According to BEEF-vdW, Zr₃S₂Se₂Te₂ [P3̄m1] has a cell volume V of 255.7 Å³, a number of formula units Z of 1 and a volume per atom of 28.41 Å³.
According to optB88-vdW, ReB4 [P63/mmc] has a cell volume V (Z = 2) of 81.30 Å³.
According to PET-MAD-S 1.6 (machine-learned potential), InGa₂Al₂As₅ [I4̄m2] has a cell volume V of 478.7 Å³ and a number of formula units Z of 2.
At the rev-vdW-DF2 level, spinel Ni₃S₄ shows a cell volume V (Z = 8) of 832.7 Å³ and a volume per atom of 14.87 Å³.